| compound | symmetry | system | observed | functional | remark | result |
|---|---|---|---|---|---|---|
| Be4FeGe | F-43m | - | - | MACE-MPA-0 (machine-learned potential) | - | longitudinal sound speed in the polycrystalline material 7.996 km s⁻¹; shear sound speed (polycrystalline) 4.387 km s⁻¹; θ_D^el 704.4 K |
| ZrCu4Al8 | I4/mmm | - | - | r²SCAN | - | elastic constant C11 213 GPa; elastic constant C12 94.3 GPa; elastic constant C13 70.6 GPa; elastic constant C33 229 GPa; elastic constant C44 60.8 GPa; elastic constant C66 91.5 GPa |
| ordered Cd0.75Zn0.25Br2 | R-3m | - | - | r²SCAN+rVV10 | - | m_e* in the ab plane 0.28 m₀; electron effective mass along c 0.31 m₀ |
| rock-salt lanthanum nitride | - | - | Debye temperature 300 K (B1, calorimetric, computed per mole of metal atoms only, low-temperature specific heat) | rev-vdW-DF2 | - | speed of sound for longitudinal waves 5.66 km s⁻¹; transverse acoustic velocity 3.19 km s⁻¹; Debye temperature θ_D 400 K |
| SrZr2F11 | Ibam | - | - | HSE06 | - | theoretical energy gap for one spin direction 8.48 eV |
| Y2NiZn | Amm2 | - | - | r²SCAN | - | partial DOS of Y 4d states at E_F per eV and Y atom 1.08; partial DOS of Ni 3d states at E_F per eV and Ni atom 0.31; partial DOS of Zn 3d states at E_F per eV and Zn atom 0.010 |
| PdAlSi | F-43m | - | - | r²SCAN | - | ħω_p (intraband, unscreened) 7.45 eV; lowest plasmon energy ħω_pl 17.10 eV; quasi-static Q_LSPR (−ε_1/ε_2) at 633 nm 0.94; solar absorptance of an opaque sample 33 %; visible transmittance T_vis at a film thickness of 10 nm 67 %; mean ε2 over 800–2500 nm (interband only, no Drude term) 5.2 |
| monoclinic manganese metagermanate | - | - | - | r²SCAN+U | - | net magnetic moment μ 0.00 μB per atom |
| C14H16N2O6 | P-1 | - | - | r²SCAN+D3(BJ) | - | unit-cell parameter a 4.081 Å; unit-cell parameter b 8.744 Å; c-axis lattice parameter 9.433 Å; mass per unit volume 1.583 g cm⁻³; average nearest-neighbor distance ⟨d_NN⟩ 1.173 Å; shortest center-to-vertex distance in the H coordination polyhedron 1.007 Å |
| pyrite-type CdS2 | Pa-3 | Vac_S defect | - | DD-RSH-CAM | - | E(4−/0) - E_VBM 1.78 eV; E_CBM - E(4−/0) 0.80 eV |
| C13H3BBr6F2N2S | P-1 | - | - | r²SCAN+rVV10 | - | mean net atomic charge of F from Bader analysis -0.86 e |
| amorphous ZrO2 | - | Bi_Zr defect, mean over sites | - | HSE06 | this method missed its lab check; a learned potential made the glass | E_vert(-1→0) referenced to the valence band maximum 0.62 eV; vertical CTL (-1 → 0) depth from the CBM 4.59 eV; E_vert(-2→-1) referenced to the valence band maximum 3.42 eV; vertical CTL (-2 → -1) depth from the CBM 1.79 eV |
| Ca5Ga6O14(100) surface | Cmc21 | terminated by 2 O, with CaGa beneath, from the bulk band edges | - | r²SCAN | - | surface electron affinity χ 1.93 eV |
| K5Y2Si4O13F | P21/m | - | - | r²SCAN | - | dE_g/dP 67.6 meV/GPa; theoretical band-gap deformation potential dE_g/d ln V -4.43 eV; theoretical a_V (lowest direct gap) -4.60 eV; K 65.5 GPa |
| magnesium ferrite | Cmcm | - | - | r²SCAN+U | - | V_zz at the Mg nucleus 1.93 ×10²¹ V/m²; asymmetry parameter η of the Mg EFG tensor 0.46; absolute value of the nuclear quadrupole coupling constant of magnesium 9.28 MHz; highest Mg NQR frequency 2.68 MHz; V_zz at the Fe nucleus -3.49 ×10²¹ V/m²; asymmetry parameter η of the Fe EFG tensor 0.20 |
| CdInSbTe | R3m | - | - | r²SCAN | - | atomic volume 35.3 Å³/atom |
| CsZn4As3 | P4/mmm | - | - | GW (G₀W₀@HSE06) | - | theoretical E_g^dir 0.95 eV; VBM quasiparticle weight Z 0.79; spectral weight of the quasiparticle peak at the CBM 0.80; theoretical band gap in the presence of spin-orbit coupling 0.86 eV; theoretical direct band gap with SOC 0.86 eV |
| LaZn9In2 | R-3m | - | - | r²SCAN | - | V_zz at the La nucleus 0.65 ×10²¹ V/m²; asymmetry parameter η of the La EFG tensor 0.00; absolute value of the nuclear quadrupole coupling constant of lanthanum 3.25 MHz; highest La NQR frequency 0.696 MHz; V_zz at the In nucleus -6.54 ×10²¹ V/m²; asymmetry parameter η of the In EFG tensor 0.00 |
| Co2VSi2 | I4/mmm | - | - | HSE06 | - | theoretical band gap E_g 0.00 eV |
| Zr2Ir2Al | Immm | - | - | r²SCAN | - | bulk modulus 185 GPa |
| Ti6TaMo2 | C2/m | - | - | r²SCAN | - | real part of the relative permittivity at 633 nm -1.5; ε″(633 nm) 22 |
| La3Ir2O | C2/c | - | - | r²SCAN | - | partial DOS of La 5d states at E_F per eV and La atom 0.43; partial DOS of La 4f states at E_F per eV and La atom 0.049; partial DOS of Ir 5d states at E_F per eV and Ir atom 0.24; partial DOS of O 2p states at E_F per eV and O atom 0.037 |
| Sr3CrN3 | Cmcm | - | - | r²SCAN | - | m_e* (DOS) 1.3 m₀; N_c at 300 K 3.8e+19 per cm³; energy separation to the next conduction band of the same spin 0.32 eV; effective mass (holes) 3.8 m₀; hole DOS mass m_dh 3.6 m₀; effective DOS N_v (T = 300 K) 1.7e+20 per cm³ |
| Mg2Al2Se5 | P-3m1 | Al vacancy | - | r²SCAN+rVV10 with HSE06 band edges | - | number of unpaired electrons (q = +1) 0.00; number of unpaired electrons (q = -1) 0.00; number of unpaired electrons (q = -2) 1; number of unpaired electrons (q = -3) 0.00 |